r²SCAN predicts that Ba4LaO12Sn3 [#229] has a Ba 5d PDOS at EF (states/eV/Ba atom) of 0.043, a La 5d PDOS at EF (states/eV/La atom) of 0.003, a La 4f PDOS at EF (states/eV/La atom) of 0.014, a Sn 5s PDOS at EF (states/eV/Sn atom) of 0.001, a Sn 5p PDOS at EF (states/eV/Sn atom) of 0.005 and an O 2p PDOS at EF (states/eV/O atom) of 0.74.
r²SCAN with spin–orbit coupling predicts that mobile electrons in L21 GeRu2Ti (remark: The undoped crystal's own electrons and holes change the coefficient by 10 μV/K or more up to 10¹⁹ per cm³ at 300 K, up to 10²⁰ at 600 K and up to 10²¹ at 900 K, and the second set's often at heavier doping and lower temperature too. Those values, of which some even have their sign reversed, hang on the gap, and on giving electrons and holes the same relaxation time. HSE06 gives these bands a gap of 0.69 eV) has a Seebeck coefficient (1e+18 cm⁻³ doping, 300 K) of 53 μV/K, a Seebeck coefficient (1e+19 cm⁻³ doping, 300 K) of -160 μV/K, a Seebeck coefficient (1e+20 cm⁻³ doping, 300 K) of -130 μV/K and a Seebeck coefficient (1e+21 cm⁻³ doping, 300 K) of -78 μV/K.